First-principles data

crystal  symmetry  case  functional  remark  result
Y5In2Bi  I4/mcm  -  r2SCAN meta-GGA  -  number of electrons outside the atoms per formula unit 0.29
monoclinic Co2O5P  C2/c  -  r2SCAN+U  -  maximum phonon wavenumber 1134 cm⁻¹; highest long-wavelength LO phonon frequency ω_LO 1107 cm⁻¹; centroid of the phonon DOS 446 cm⁻¹; equivalent Debye temperature for the first phonon frequency moment 856 K; largest frequency gap in the phonon band structure 320 cm⁻¹; zero-point vibrational energy 83.0 meV per atom
CaPdF4  I4/mcm  -  r2SCAN+rVV10  without LO-TO splitting  highest-frequency Γ mode without LO–TO splitting 526 cm⁻¹
tetragonal yttrium hafnium niobium oxide YHf2NbO8  I-4m2  -  HSE06 hybrid DFT  -  electron effective mass 0.75 m_e
W(110) (Im-3m) with a TaN(10-11) (P-62m) overlayer  -  -  r2SCAN+rVV10  -  W_sep 4.21 J m-2; shortest film–substrate distance 1.95 Å; Φ(TaN) − Φ(W) -0.93 eV
Fm-3m ZrO2(111) on Fm-3m MgS(100)  -  -  r2SCAN+rVV10  -  W_sep 0.58 J m-2; shortest film–substrate distance 2.02 Å; interface dipole potential -0.02 eV
trigonal Ag2MgBaP2O8  P-3  -  DFT (PBEsol)  -  shear modulus (VRH average) 42.46 GPa; E_Hill 111.4 GPa; elastic stiffness c11 185.3 GPa; elastic stiffness c12 91.48 GPa; elastic stiffness c13 60.90 GPa
monoclinic yttrium indium bromide YInBr6  C2  -  DFT-LDA  -  average volume per atom 30.5 Å³/atom
orthorhombic titanium tin oxide TiSn7O16  Immm  neutral V_Ti, at the Ti-rich extreme  r2SCAN meta-GGA  -  change in net magnetisation 0.0 Bohr magnetons
La3BiO6  R-3  interstitial Fe  r2SCAN, against HSE06's band edges  -  E_C − E_D 1.58 eV; defect acceptor level above the valence band edge 2.30 eV; depth ΔE of the deepest defect level from the closer of E_c and E_v 1.58 eV
monoclinic palladium vanadium oxide Pd2V2O7  C2/c  -  r2SCAN meta-GGA  -  nearest-neighbour V–O distance 1.66 Å; nearest-neighbour Pd–O distance 1.94 Å
Cs2NiP2S6  P21/c  -  r2SCAN+rVV10  -  vibrational free energy F_vib at T = 50 K 41 meV per atom; vibrational free energy F_vib at T = 100 K 36 meV per atom; vibrational free energy F_vib at T = 200 K 16 meV per atom; vibrational free energy F_vib at T = 298 K -13 meV per atom; vibrational free energy F_vib at T = 600 K -144 meV per atom; vibrational free energy F_vib at T = 1000 K -375 meV per atom
monoclinic magnesium mercury oxide Mg2HgO3  C2/c  -  PET-OMat-S+D3(BJ) (machine-learned potential)  without LO-TO splitting  highest-frequency Γ mode without LO–TO splitting 510 cm⁻¹
cubic Hf-Co-Ga compound Hf3Co6Ga2  Im-3m  -  r2SCAN meta-GGA  -  magnetic moment at the Hf site -0.14 Bohr magnetons; magnetic moment at the Co site 1.22 Bohr magnetons
cubic Y-Ir-Cu compound Y2IrCu  Fm-3m  193Ir Mössbauer resonance  r2SCAN meta-GGA  -  iridium isomer shift referenced to metallic iridium 2.05 mm/s; nuclear quadrupole splitting of Ir 0.00 mm/s
orthorhombic Li-Ba-Bi compound Li4Ba3Bi4  Immm  -  r2SCAN+rVV10  -  net magnetic moment μ 0.00 μ_B/atom